Compound & Space group & System & Theory & Static relative permittivity \\
\hline
rhombohedral Zn3InAlS6 & R3, #146 & - & DFT-PBEsol & 9 \\
tetragonal CsK2AsO4 & I-42m, #121 & under 2.5 GPa & r2SCAN+D4 & 8 \\
tavorite-type LiFe(SO4)F & - & - & r2SCAN+U and HSE06 & 7 \\
orthorhombic TlF & Pbcm, #57 & - & r2SCAN and r2SCAN+rVV10 & 20 \\